{"compound": "CsTlMn2Cl6", "space_group": "C2/c", "method": "r2SCAN+U+rVV10", "distance to the next valence band of its spin [eV]": 0.17}
{"compound": "Rb2ReF6", "space_group": "P-3m1", "method": "DFT (r2SCAN)", "distance to the next valence band of its spin [eV]": 0.00}
{"compound": "MnSiO3", "space_group": "Pbcn", "method": "r2SCAN+U", "distance to the next valence band of its spin [eV]": 0.00}
{"compound": "Ti15VO24", "space_group": "P1", "method": "r2SCAN+U", "distance to the next valence band of its spin [eV]": 0.01}
{"compound": "CeAuBr6", "space_group": "C2/m", "method": "r2SCAN+rVV10", "distance to the next valence band of its spin [eV]": 0.73}
{"compound": "LiEuPS4", "space_group": "I4_1/acd", "method": "DFT (r2SCAN)", "distance to the next valence band of its spin [eV]": 0.00, "distance to the valence top of the other spin [eV]": 2.67}
{"compound": "MgPdCm2O6", "space_group": "P2_1/c", "method": "DFT (r2SCAN)", "distance to the next valence band of its spin [eV]": 0.00}
{"compound": "SrPdIO6", "space_group": "C2", "method": "DFT (r2SCAN)", "distance to the next valence band of its spin [eV]": 0.95}
{"compound": "RaCuTe2O7", "space_group": "Ama2", "method": "DFT (r2SCAN)", "distance to the next valence band of its spin [eV]": 0.01}
{"compound": "LiCrO2", "space_group": "Fd-3m", "method": "r2SCAN+U", "distance to the next valence band of its spin [eV]": 0.00}
{"compound": "InVF3", "space_group": "Pm-3m", "method": "r2SCAN+U", "distance to the next valence band of its spin [eV]": 0.00}
{"compound": "Gd2SiI2", "space_group": "P-3m1", "method": "r2SCAN+rVV10", "distance to the next valence band of its spin [eV]": 0.00}